| Compound | Symmetry | System | Theory | Remark | Thermopower S with 1e+18 carriers/cm³ at 600 K [μV/K] | Thermopower S with 1e+19 carriers/cm³ at 600 K [μV/K] | Thermopower S with 1e+20 carriers/cm³ at 600 K [μV/K] | Thermopower S with 1e+21 carriers/cm³ at 600 K [μV/K] |
|---|---|---|---|---|---|---|---|---|
| Cu2CdSnSeS3 | Cm | holes | r2SCAN+SOC | The undoped crystal's own electrons and holes change the coefficient by 10 μV/K or more up to 10¹⁸ per cm³ at 300 K, up to 10¹⁹ at 600 K and up to 10²⁰ at 900 K, and the second set's often at heavier doping and lower temperature too. Those values, of which some even have their sign reversed, hang on the gap, and on giving electrons and holes the same relaxation time. r2SCAN usually makes a gap too narrow. HSE06 gives these bands a gap of 0.97 eV | -100 | 254 | 301 | 131 |
| triclinic PbC12N4H10Cl2 | P-1 | holes | r2SCAN+SOC | - | 734 | 536 | 337 | 131 |
| weberite-type La3NbO7 | Pnma | holes | r2SCAN+SOC | - | 724 | 526 | 328 | 137 |
| rhombohedral BaGa2Sb2O7 | R32 | holes | r2SCAN+SOC | - | 760 | 562 | 368 | 193 |
| monoclinic NaNbO2F2 | P2_1/c | holes | r2SCAN+SOC | The holes are so heavy that they may hop rather than move in bands, which the calculation assumes | 824 | 626 | 427 | 226 |
| monoclinic SrBiCuOSe2 | P2_1/m | holes | r2SCAN+SOC | The undoped crystal's own electrons and holes change the coefficient by 10 μV/K or more up to 10¹⁸ per cm³ at 600 K and up to 10¹⁹ at 900 K, and the second set's often at heavier doping and lower temperature too. Those values, of which some even have their sign reversed, hang on the gap, and on giving electrons and holes the same relaxation time. r2SCAN usually makes a gap too narrow. HSE06 gives these bands a gap of 1.40 eV | 682 | 525 | 329 | 144 |
| YAG (Y3Al5O12) | Ia-3d | electrons | r2SCAN+SOC | - | -597 | -400 | -210 | -52 |
| fluorite ZrO2 | - | holes | r2SCAN+SOC | - | 722 | 524 | 328 | 150 |
| triclinic HfTiO4 | P-1 | holes | HSE06+SOC | - | 787 | 589 | 393 | 213 |
| B-type Y2O3 | - | electrons | r2SCAN+SOC | - | -628 | -430 | -241 | -97 |
| tetragonal Zr2Ni2GaSb | I-42d | electrons | r2SCAN+SOC | The undoped crystal's own electrons and holes change the coefficient by 10 μV/K or more up to 10¹⁸ per cm³ at 600 K and up to 10¹⁹ at 900 K, and the second set's often at heavier doping and lower temperature too. Those values hang on the gap, and on giving electrons and holes the same relaxation time. HSE06 gives these bands a gap of 0.71 eV | -582 | -464 | -269 | -99 |
| Rb2(H3PO4)(SeO4) | Pc | electrons | HSE06+SOC | - | -520 | -324 | -145 | -33 |